With DFT (r2SCAN), we obtain for (C₅H₅NBr)(BF₄) in C2/c a cell volume V of 828.2 Å³ and a number of atoms in the cell of 68. Calculations on CuAl₂ (copper dialuminide) in P3̄m1 with MACE-MPA-0 (machine-learned potential) yield a volume of the unit cell (3 atoms) of 44.16 Å³. With DFT-PBEsol, we obtain for KAgF₅ in C2/m a cell volume of 216.1 Å³ and a number of formula units Z of 2. With GFN1-xTB (tight binding), we obtain for Ti2NbVN4 in C2/m a conventional cell volume of 131.4 Å³ and a number of atoms in the cell of 16. Calculations on Co₂Ni₂Cu in Immm with DFT-PBEsol yield a unit cell volume (Z = 2) of 105.5 Å³. Calculations on Ru₃Pt in Imm2 with SevenNet-0 (machine-learned potential) yield a volume of the unit cell (8 atoms) of 115.4 Å³. With vdW-DF3-opt2, we obtain for SbTe3 in R-3m a cell volume (hexagonal axes) of 769.4 Å³ and a number of formula units Z of 6. Calculations on Hg₂Pb₂SSe₃ in P3m1 with MACE-MPA-0 (machine-learned potential) yield a unit cell volume of 277.8 Å³ and a number of formula units Z of 1.